DFT results

TaOF3 (tantalum oxide trifluoride) (P-4, tetragonal); r2SCAN+rVV10; computed VBM–CBM gap 5.10 eV
MoReS4 (C2/m), sheet, 2 layers; PBE+D3(BJ); electron work function 4.39 eV
K2UTiO6 (C2/m); r2SCAN meta-GGA; ΔHf -3.00 eV per atom
rock-salt barium monosulfide, -0.8% biaxial strain in the (110) plane; DFT (PBEsol); minimum optical phonon frequency ω_min at the Γ point (imaginary modes negative) 145.7 cm-1; orientationally averaged electronic relative permittivity εr,∞ 5.074; n∞ (orientational average) 2.252; vs observed: unstrained BaS (B1, rock salt, Fm-3m): refractive index = 2.155 (at 589 nm); unstrained BaS (rock-salt, Fm-3m): electronic permittivity = 4.64
BaNd2PtO5 (P4/mbm, tetragonal); r2SCAN meta-GGA; ε_inf 5.21; lowest zone-center optical phonon frequency 78 cm-1; frequency of the highest optical mode at the Γ point (LO–TO splitting included) 717 cm-1; mean infrared-active phonon frequency 112 cm-1
BaAg2GeSe4 (I222, orthorhombic); DD-r2SCANH with spin-orbit coupling; computed VBM–CBM gap 1.16 eV; vs observed: band gap = 1.57 eV (orthorhombic)
PbFCl-type BaFI; r2SCAN meta-GGA (remark: doubtful); direction-averaged hole mass mh (harmonic mean) 0.967 m₀
B2 PdCu (Pm-3m, cubic), +2% uniaxial strain along [110], other dimensions held; DFT (PBEsol); ⟨vF⟩ 3.660 10⁵ m/s; direction-averaged ωp 5.871 eV; mean ρ0 × λ over crystal directions 8.813 10⁻¹⁶ Ω m²; strain energy per atom 4.584 meV/atom; uniaxial stress (tension positive) 5.519 GPa